Calculated properties

Task: estimate the r2SCAN+U result for TbMnO3 (terbium manganite) (Pnma) (temp. 600 K).
Answer: lattice thermal conductivity (a) 2.8 W/(m K), lattice thermal conductivity (b) 3.6 W/(m K) and lattice thermal conductivity (c) 3.0 W/(m K)

Q: What does r²SCAN give for Hf2Ni2InBi (I-42d) (temp. 600 K)?
A: The lattice thermal conductivity is 6.2 W/(m K), the isotopically pure lattice thermal conductivity is 6.2 W/(m K), the lattice thermal conductivity in 100 nm grains is 4.2 W/(m K), the lattice thermal diffusivity is 2.9 mm²/s, the isochoric heat capacity is 2.12 MJ/(m³ K) and the heat capacity weighted anharmonic linewidth percent of frequency is 1.5.

Q: What does r2SCAN+U give for CsV(SO4)2 (P-3) (temp. 300 K)?
A: The lattice thermal conductivity (c) is 0.93 W/(m K).

Q: What does r2SCAN+U give for Mn4Nb2O9 (P-3c1) (temp. 300 K)?
A: The lattice thermal conductivity (a) is 3.8 W/(m K), the lattice thermal conductivity (b) is 3.8 W/(m K) and the lattice thermal conductivity (c) is 4.6 W/(m K).

Task: estimate the r²SCAN result for Ba11In6O3 (I4/mcm) (temp. 300 K) (remark: metallic, and in good metals electrons carry most of the heat; the lattice part leaves out scattering by electrons, so may be too high).
Answer: lattice thermal conductivity 0.63 W/(m K), isotopically pure lattice thermal conductivity 0.63 W/(m K), lattice thermal conductivity in 100 nm grains 0.54 W/(m K), lattice thermal diffusivity 0.52 mm²/s, isochoric heat capacity 1.21 MJ/(m³ K) and heat capacity weighted anharmonic linewidth percent of frequency 6.7

Q: What does r²SCAN give for Zn2AlCr3S8 (R-3m) (temp. 600 K)?
A: The lattice thermal conductivity is 8.5 W/(m K), the isotopically pure lattice thermal conductivity is 8.5 W/(m K), the lattice thermal conductivity in 100 nm grains is 4.6 W/(m K), the lattice thermal diffusivity is 3.8 mm²/s, the isochoric heat capacity is 2.24 MJ/(m³ K) and the heat capacity weighted anharmonic linewidth percent of frequency is 1.7.

Q: What does r²SCAN give for YScCF2 (P3m1) (at 300 K)?
A: The lattice thermal conductivity (a) is 5.6 W/(m K), the lattice thermal conductivity (b) is 5.6 W/(m K) and the lattice thermal conductivity (c) is 3.3 W/(m K).

Q: What does r²SCAN give for Y6RuO12 (R-3) (temp. 300 K)?
A: The lattice thermal conductivity (a) is 3.1 W/(m K), the lattice thermal conductivity (b) is 3.1 W/(m K) and the lattice thermal conductivity (c) is 3.8 W/(m K).

Task: estimate the r2SCAN+rVV10 result for BaSrMgBi2 (Cmc21) (at 300 K).
Answer: lattice thermal conductivity 1.6 W/(m K), isotopically pure lattice thermal conductivity 1.6 W/(m K), lattice thermal conductivity in 100 nm grains 1.1 W/(m K), lattice thermal diffusivity 1.5 mm²/s, isochoric heat capacity 1.09 MJ/(m³ K) and heat capacity weighted anharmonic linewidth percent of frequency 1.5

Task: estimate the r2SCAN+rVV10 result for MnAs2S4 (C2/m) (at 300 K).
Answer: lattice thermal conductivity 2.1 W/(m K), isotopically pure lattice thermal conductivity 2.1 W/(m K), lattice thermal conductivity in 100 nm grains 1.8 W/(m K), lattice thermal diffusivity 1.2 mm²/s, isochoric heat capacity 1.80 MJ/(m³ K) and heat capacity weighted anharmonic linewidth percent of frequency 5.0

Task: estimate the r²SCAN result for TlSe-type KInS2 (temp. 300 K).
Answer: lattice thermal conductivity 2.6 W/(m K), isotopically pure lattice thermal conductivity 2.6 W/(m K), lattice thermal conductivity in 100 nm grains 2.0 W/(m K), lattice thermal diffusivity 1.7 mm²/s, isochoric heat capacity 1.51 MJ/(m³ K) and heat capacity weighted anharmonic linewidth percent of frequency 4.0

Task: estimate the r2SCAN+rVV10 result for CaMg2SbAs (P3m1) (temp. 300 K).
Answer: lattice thermal conductivity (a) 4.7 W/(m K), lattice thermal conductivity (b) 4.7 W/(m K) and lattice thermal conductivity (c) 4.1 W/(m K)

Task: estimate the r2SCAN+rVV10 result for NiMnTeS (R3m) (temp. 300 K) (remark: metallic, and in good metals electrons carry most of the heat; the lattice part leaves out scattering by electrons, so may be too high).
Answer: lattice thermal conductivity (a) 4.6 W/(m K), lattice thermal conductivity (b) 4.6 W/(m K) and lattice thermal conductivity (c) 1.2 W/(m K)

Task: estimate the r²SCAN result for BiInGa2S6 (C2/c) (temp. 300 K).
Answer: lattice thermal conductivity 1.2 W/(m K), isotopically pure lattice thermal conductivity 1.2 W/(m K), lattice thermal conductivity in 100 nm grains 0.82 W/(m K), lattice thermal diffusivity 0.71 mm²/s, isochoric heat capacity 1.63 MJ/(m³ K) and heat capacity weighted anharmonic linewidth percent of frequency 7.1

Task: estimate the r²SCAN result for Al2MoO6 (P4_2/mnm) (temp. 600 K).
Answer: lattice thermal conductivity 5.5 W/(m K), isotopically pure lattice thermal conductivity 5.5 W/(m K), lattice thermal conductivity in 100 nm grains 4.6 W/(m K), lattice thermal diffusivity 1.4 mm²/s, isochoric heat capacity 3.88 MJ/(m³ K) and heat capacity weighted anharmonic linewidth percent of frequency 5.0

Q: What does r²SCAN give for GdRuO4 (C2/c) (at 600 K)?
A: The lattice thermal conductivity (a) is 4.1 W/(m K), the lattice thermal conductivity (b) is 3.3 W/(m K) and the lattice thermal conductivity (c) is 4.4 W/(m K).